r2SCAN gives LaBr₂F (#194) a conventional cell volume of 224.7 Å³ and a number of formula units Z of 2. BLYP predicts that YPt₂NiB (#123) has a unit cell volume of 80.27 Å³, a number of atoms in the cell of 5 and a volume per atom of 16.05 Å³. MACE-MPA-0 (machine-learned potential) predicts that Hf₂Ge₂TeO (#99) has a volume of the conventional unit cell of 109.9 Å³, a number of formula units Z of 1 and a volume per atom of 18.32 Å³. r2SCAN predicts that VNiB₂ (#62) has a unit-cell volume (Z = 4) of 137.0 Å³.